Simulation summary

| Compound | Space group | Functional | Result |
|---|---|---|---|
| trigonal Nb10Si6B | P-31m | DFT (r2SCAN) | ε2^inter(3 eV) 17; ε2^inter(5 eV) 12 |
| triclinic Na2AgMnBr6 | P1 | hybrid DFT (HSE06) | computed single-spin-channel band gap 4.49 eV |
| tetragonal Cs2RbMn2Br7 | I4/mmm | hybrid DFT (HSE06) | computed VBM–CBM gap 4.43 eV |
| tetragonal RhCu2Al | P4/mmm | DFT (r2SCAN) | resistivity ρ at 300 K 10.4 micro-ohm cm |